Computed values

r2SCAN meta-GGA run on rhombohedral La4Tc3O12 (space group R-3) finished: crystallographic density D_x = 7.14 g/cc, energy above the convex hull of competing phases = -5 meV per atom, E_coh = 6.43 eV/atom
DFT (PBE) run on orthorhombic Mn3B4 (space group Immm) finished: crystallographic density D_x = 6.21 g/cc, energy above the convex hull of competing phases = 36 meV per atom, E_coh = 5.65 eV/atom, density of states at the Fermi level = 0.37 per eV per atom [expt.: density = 5.98 g/cm³ (orthorhombic, theoretical density)]
r2SCAN+rVV10 run on Pb2CuTeO6 (space group I4/m) finished: crystallographic density D_x = 9.12 g/cc, energy above the convex hull of competing phases = 49 meV per atom, E_coh = 4.16 eV/atom
r2SCAN meta-GGA run on monoclinic CsRu(PO4)2 (space group C2/m) finished: crystallographic density D_x = 3.78 g/cc, E_coh = 5.04 eV/atom